Calculated properties

Formula, Space group, Method, Result
UNi4Al, F-43m, MACE-MPA-0 (machine-learned potential), conventional cell volume 328.3 Å³; number of atoms in the cell 24
Ni5Al, P4/mmm, PET-OMat-S (machine-learned potential), conventional cell volume 67.15 Å³; number of formula units Z 1
Sc2Cu5NiGe, Cm, r2SCAN, conventional cell volume 254.2 Å³; number of atoms in the cell 18
BaMgPb, P4/nmm, HSE06, conventional cell volume (Z = 2) 205.2 Å³
Cu3Au-type NbIr3, -, PET-MAD-S 1.6 (machine-learned potential), conventional cell volume 59.35 Å³; number of formula units Z 1; volume per atom 14.84 Å³
Al2SnSi3O11, P1, rev-vdW-DF2, conventional cell volume (17 atoms) 230.6 Å³; volume per atom 13.56 Å³
K3SbS3, R3m, r2SCAN, conventional cell volume (hexagonal axes) 643.4 Å³; number of atoms in the cell 21; volume per atom 30.64 Å³
Tm2NiGe6, Amm2, r2SCAN, conventional cell volume 334.1 Å³; number of atoms in the cell 18